antiferroelectric orthorhombic sodium niobate (Pbcm, #57); LAK; a-axis length: 5.533 angstrom; cell parameter along the b axis: 5.643 angstrom; unit-cell parameter c: 15.428 angstrom; vs lab value: a = 3.915 Å (perovskite, on the paper's own axes)
Ga2Se2Te (I41md, #109), Sb dopant on a Te site, substituted fraction x = 1/6; DFT-HSE06; a-axis length: 7.361 angstrom; unit-cell parameter c: 10.89 angstrom; mean dopant–neighbour distance over the 2 closest atoms: 2.634 angstrom; ΔV_atom/V_atom: -0.058 %
PdNi3Au3In5 (P3m1); DFT-r2SCAN; a-axis length: 5.375 angstrom; unit-cell parameter c: 9.138 angstrom; calculated density: 10.51 g/cm³; mean nearest-neighbour distance: 2.656 angstrom
NbZrSi2O7 (C2, #5); DFT-r2SCAN (remark: doubtful: the cells may be in different spin or electronic states, so their differences needn't come from the stated change); a-axis length: 6.661 angstrom; cell parameter along the b axis: 7.968 angstrom; unit-cell parameter c: 5.010 angstrom; ∠(a, c) of the conventional cell: 98.85 °; mean distance d_avg of the 6 nearest atoms from the Nb site: 2.161 angstrom
AgTcF6 (R-3, #148); DFT-r2SCAN (remark: doubtful: two programs disagree under PBEsol); a-axis length: 5.129 angstrom
GaAlBAs3 (Imm2); DFT-HSE06; a-axis length: 3.764 angstrom; cell parameter along the b axis: 3.778 angstrom; unit-cell parameter c: 16.54 angstrom; calculated density: 4.691 g/cm³; mean nearest-neighbour distance: 2.300 angstrom; shortest nearest-neighbor distance: 2.193 angstrom
WYN3 (Pm, #6); DFT-r2SCAN; a-axis length: 4.048 angstrom; cell parameter along the b axis: 3.618 angstrom; unit-cell parameter c: 5.563 angstrom
Ga2In5Sb7 (I-4m2, #119), Bi dopant on a Sb site (site 3 of 4), substituted fraction x = 1/14; DFT-r2SCAN; a-axis length: 4.556 angstrom; unit-cell parameter c: 45.30 angstrom; mean dopant–neighbour distance over the 4 closest atoms: 2.880 angstrom; ΔV_atom/V_atom: 0.665 %
Ga3PdPt2LaCa2 (Amm2, #38), P = 3 GPa; DFT-r2SCAN; a-axis length: 4.096 angstrom; cell parameter along the b axis: 12.33 angstrom; unit-cell parameter c: 7.066 angstrom; calculated density: 8.607 g/cm³; mean nearest-neighbour distance: 2.749 angstrom
corundum-type indium(III) oxide, Te dopant on an In site, substituted fraction x = 1/16; DFT-r2SCAN; a-axis length: 5.559 angstrom; unit-cell parameter c: 14.54 angstrom; mean dopant–neighbour distance over the 6 closest atoms: 2.191 angstrom; ΔV_atom/V_atom: 1.694 %
Nb8Na3K3P5O35 (R32, #155), Cl dopant on an O site (site 6 of 7), substituted fraction x = 1/35; DFT-PBEsol; a-axis length: 9.026 angstrom; unit-cell parameter c: 31.06 angstrom; average distance from the dopant atom to the nearest neighboring atom: 2.073 angstrom; ΔV_atom/V_atom: 2.577 %
Ba2SrAl2SnO9 (P-3m1); DFT-r2SCAN; a-axis length: 5.598 angstrom; unit-cell parameter c: 6.847 angstrom; calculated density: 6.068 g/cm³; mean nearest-neighbour distance: 2.105 angstrom